Computed values

LDA gives a free-standing 2D crystal of ZnPbSeTe (two layers, turned 180°, Se over Te) a binding energy per unit area between the two layers of 0.100 J/m².